Computed values

formula; space group; functional; result
CuAgAuZn₂; Cmcm; r²SCAN; "unscreened Drude ħω_p 7.65 eV; minimum principal-axis bare plasma energy ħω_p,min 6.91 eV; plasmonic figure of merit −ε′/ε″ at 633 nm 2.1; solar energy absorption of an opaque layer 19 %; daylight transmission at 10 nm thickness 37 %; width of the hyperbolic frequency range 0.00 eV"
Ca₃YPt₈; R3m; r²SCAN; "unscreened Drude ħω_p 4.55 eV; plasmonic figure of merit −ε′/ε″ at 633 nm 0.11; solar energy absorption of an opaque layer 38 %; daylight transmission at 10 nm thickness 25 %; width of the hyperbolic frequency range 0.00 eV; mean ε2 over 800–2500 nm (interband only, no Drude term) 33"
La₃Ni₂Si₂N₃; I4/mmm; r²SCAN; "unscreened Drude ħω_p 3.63 eV; minimum principal-axis bare plasma energy ħω_p,min 1.74 eV; lowest bulk plasmon energy 12.75 eV; solar energy absorption of an opaque layer 61 %; daylight transmission at 10 nm thickness 51 %; width of the hyperbolic frequency range 0.51 eV"
Sr3Ir7Ga2; R-3m; r²SCAN; "unscreened Drude ħω_p 2.26 eV; minimum principal-axis bare plasma energy ħω_p,min 1.54 eV; lowest bulk plasmon energy 13.02 eV; plasmonic figure of merit −ε′/ε″ at 633 nm 0.58; solar energy absorption of an opaque layer 35 %; daylight transmission at 10 nm thickness 20 %"
Y₂Ir₂Zn; C2/c; r²SCAN; "unscreened Drude ħω_p 2.46 eV; minimum principal-axis bare plasma energy ħω_p,min 2.26 eV; lowest bulk plasmon energy 12.64 eV; solar energy absorption of an opaque layer 47 %; daylight transmission at 10 nm thickness 26 %; width of the hyperbolic frequency range 0.00 eV"
Y4Rh2CuGa; P4/mmm; r²SCAN; "unscreened Drude ħω_p 4.87 eV; minimum principal-axis bare plasma energy ħω_p,min 4.74 eV; lowest bulk plasmon energy 12.18 eV; plasmonic figure of merit −ε′/ε″ at 633 nm 0.16; solar energy absorption of an opaque layer 42 %; daylight transmission at 10 nm thickness 46 %"
TaIr₂; Cmmm; r²SCAN; "unscreened Drude ħω_p 3.82 eV; minimum principal-axis bare plasma energy ħω_p,min 2.81 eV; lowest bulk plasmon energy 14.63 eV; solar energy absorption of an opaque layer 43 %; daylight transmission at 10 nm thickness 13 %; width of the hyperbolic frequency range 0.00 eV"
CuTi8N4; C2/m; r²SCAN; "unscreened Drude ħω_p 2.39 eV; minimum principal-axis bare plasma energy ħω_p,min 1.64 eV; lowest bulk plasmon energy 14.53 eV; solar energy absorption of an opaque layer 46 %; daylight transmission at 10 nm thickness 26 %; width of the hyperbolic frequency range 0.00 eV"
Y₂Rh₂Pd; P4/mbm; r²SCAN; "unscreened Drude ħω_p 2.96 eV; minimum principal-axis bare plasma energy ħω_p,min 2.64 eV; lowest bulk plasmon energy 10.98 eV; solar energy absorption of an opaque layer 42 %; daylight transmission at 10 nm thickness 17 %; width of the hyperbolic frequency range 0.00 eV"
HfNi₅; P6/mmm; r²SCAN; "unscreened Drude ħω_p 4.35 eV; minimum principal-axis bare plasma energy ħω_p,min 4.11 eV; lowest bulk plasmon energy 14.51 eV; plasmonic figure of merit −ε′/ε″ at 633 nm 0.33; solar energy absorption of an opaque layer 32 %; daylight transmission at 10 nm thickness 20 %"
Ag3ZnIn2; C2/c; r²SCAN; "unscreened Drude ħω_p 5.94 eV; minimum principal-axis bare plasma energy ħω_p,min 5.57 eV; lowest bulk plasmon energy 9.97 eV; plasmonic figure of merit −ε′/ε″ at 633 nm 0.82; solar energy absorption of an opaque layer 23 %; daylight transmission at 10 nm thickness 15 %"
Sc2RhIrIn4; Amm2; r²SCAN; "unscreened Drude ħω_p 4.12 eV; minimum principal-axis bare plasma energy ħω_p,min 4.01 eV; lowest bulk plasmon energy 12.97 eV; solar energy absorption of an opaque layer 45 %; daylight transmission at 10 nm thickness 20 %; width of the hyperbolic frequency range 0.00 eV"
LaCu6P2; P4/mmm; r²SCAN; "unscreened Drude ħω_p 5.08 eV; minimum principal-axis bare plasma energy ħω_p,min 4.59 eV; lowest bulk plasmon energy 15.01 eV; plasmonic figure of merit −ε′/ε″ at 633 nm 0.06; solar energy absorption of an opaque layer 43 %; daylight transmission at 10 nm thickness 32 %"
Ta5Pd2; I4/mmm; r²SCAN; "unscreened Drude ħω_p 5.08 eV; minimum principal-axis bare plasma energy ħω_p,min 3.02 eV; lowest bulk plasmon energy 20.59 eV; solar energy absorption of an opaque layer 39 %; daylight transmission at 10 nm thickness 22 %; width of the hyperbolic frequency range 0.00 eV"
Au5As; P4/mmm; r²SCAN; "unscreened Drude ħω_p 7.25 eV; lowest bulk plasmon energy 10.57 eV; plasmonic figure of merit −ε′/ε″ at 633 nm 1.4; solar energy absorption of an opaque layer 25 %; daylight transmission at 10 nm thickness 33 %; width of the hyperbolic frequency range 0.00 eV"
RhIrIn₂; Fm-3m; r²SCAN; "unscreened Drude ħω_p 4.92 eV; lowest bulk plasmon energy 12.82 eV; solar energy absorption of an opaque layer 46 %; daylight transmission at 10 nm thickness 30 %; mean ε2 over 800–2500 nm (interband only, no Drude term) 22"